Simulation summary

Formula	Space group	Method	Result
rhombohedral BiFeO3	R3c	r2SCAN+U	cell volume V (hexagonal axes, Z = 6) 375.6 Å³; volume per atom 12.52 Å³
ZrTiSi2O8	I-4m2, #119	GGA-PBEsol	cell volume V 248.1 Å³; number of atoms in the cell 24
zinc-blende AlAs	F-43m	vdW-DF2	cell volume V (Z = 4) 198.0 Å³; volume per atom 24.75 Å³
Ag2HgSe4	I4_1/a, #88	HSE12	cell volume V 686.5 Å³; number of atoms in the cell 28
Ge4SnS3Te2	I4mm	DFT-LDA	cell volume V 455.3 Å³; number of formula units Z 2
YCoRuGe2	I-4m2, #119	GGA-PBEsol	cell volume V (Z = 2) 163.3 Å³
Ni2Ir3Ga3	R-3m, #166	r2SCAN meta-GGA	cell volume V (hexagonal axes) 313.2 Å³; number of atoms in the cell 24
CaPt3Ga4	P4/mmm, #123	HSE06 hybrid DFT	cell volume V 148.9 Å³; number of formula units Z 1